Calculated properties

4H-zinc sulfide [P63mc], initial space group P63mc, form 2 by PBE+D3(BJ) (remark: doubtful: it includes the strain energy of another functional's geometry) => energy relative to the P63mc (form 1) structure 0.62 meV/atom